DFT results

MnHfF₆ (Fm3̄m), point defect Y_Hf, sublattice concentration 1/4 by r²SCAN-L -> total magnetic moment per cell 19 μB, largest on-site spin moment 4.634 μB
C₆H₆N₄O₂ (P1̄), (100) biaxial strain, ε = +2% by HSE06+BSE -> lowest direct exciton binding energy 2.320 eV, lowest bright exciton energy 2.952 eV